Calculations on CeP5 (P21/m, No. 11) with PBEsol+D4 yield a total magnetic moment of 0.00 μB per formula unit.
Calculations on Zn3H2O2 (P-4m2) with r2SCAN yield a total magnetic moment of 0.00 μB per formula unit.
With PBEsol, we obtain for Co4Rh (I4/m, No. 87) a total magnetic moment of 7.45 μB per formula unit.
With r2SCAN+rVV10, we obtain for Cd2Ge2SbP3 (C2, No. 5) a total magnetic moment of 0.00 μB per formula unit.
Calculations on WFe2 (P63/mmc) with RPBE (remark: doubtful) yield a total magnetic moment of 1.13 μB per formula unit.
Calculations on CuOF (C2/m) with HSE06+D3(BJ) (remark: another spin order may be lower) yield a total magnetic moment of 1.00 μB per formula unit.
With PBEsol, we obtain for Fe2CoNi (Cm, No. 8) (remark: another spin order may be lower) a total magnetic moment of 7.41 μB per formula unit.
Calculations on SrYPd2 (P21/m) with r2SCAN+rVV10 yield a total magnetic moment of 0.00 μB per formula unit.